{"formula": "AgScS2", "sg": "C2/m", "xc": "r²SCAN shifted to the HSE06 gap", "refractive index at 10° from [001] at a wavelength of 589 nm": 2.75, "n_b(589 nm)": 2.86, "real part of the refractive index at 589 nm with the electric field 21° off the a axis": 2.97}
{"formula": "Se1 Te2", "sg": "R3m", "case": "biaxially strained by -1.2% in the (0001) plane", "xc": "HSE06+D3", "calculated E_g (direct) [eV]": 1.164}
{"formula": "C3H9Al3NO14P3", "sg": "Cc", "xc": "r²SCAN+rVV10", "average Bader volume per N atom [Å3]": 11.6, "average Bader volume per H atom [Å3]": 5.3, "average Bader volume per Al atom [Å3]": 3.4, "average Bader volume per C atom [Å3]": 8.4, "average Bader volume per P atom [Å3]": 2.6, "average Bader volume per O atom [Å3]": 16.8}
{"formula": "Ag2 Cs2 Se4 U1", "sg": "C2/m", "xc": "r²SCAN+rVV10", "Cs 5p PDOS per atom integrated over occupied states": 6.0, "barycentre of the filled part of the Cs 5p band referenced to the valence band edge E_v [eV]": -9.10, "Ag 4d PDOS per atom integrated over occupied states": 9.8, "barycentre of the filled part of the Ag 4d band referenced to the valence band edge E_v [eV]": -4.15, "U 6d PDOS per atom integrated over occupied states": 2.4, "U 5f PDOS per atom integrated over occupied states": 2.9}